We ran r2SCAN+U with independent particles and HSE06's gap, at long wavelengths on Mo1 Nb1 O4 [P-421m] (gap: HSE06, wavelength: 633, thickness: 200) and found that its long-wave refractive index by independent particles is 2.57 and its long-wave birefringence by independent particles is 0.144.

When NiP (nickel monophosphide) [Pbca] is calculated with r2SCAN + SOC (remark: The undoped crystal's own electrons and holes change the coefficient by 10 μV/K or more up to 10²¹ per cm³ at 300 K, up to 10²¹ at 600 K and up to 10²¹ at 900 K, and the second set's often at heavier doping and lower temperature too. Those values, of which some even have their sign reversed, hang on the overlap, and on giving electrons and holes the same relaxation time. r2SCAN can close a real gap. HSE06 gives these bands no gap), the undoped Seebeck coefficient with scattering by density of states (300 K) is -18 μV/K, the undoped Seebeck coefficient with scattering by density of states (600 K) is -29 μV/K and the undoped Seebeck coefficient with scattering by density of states (900 K) is -32 μV/K.

We ran r2SCAN on B2 H10 Li1 N2 Na1 [P-1] and found that its field gradient Vzz (Na) is -0.46 ×10²¹ V/m², its field gradient's asymmetry (Na) is 0.88, its quadrupole coupling size (Na) is 1.15 MHz, its highest NQR line (Na) is 0.645 MHz, its field gradient Vzz (Li) is -0.186 ×10²¹ V/m² and its field gradient's asymmetry (Li) is 0.18.

We ran r2SCAN+rVV10 on C12H17NO6 [P21] and found that its formation energy is -0.4 eV per atom.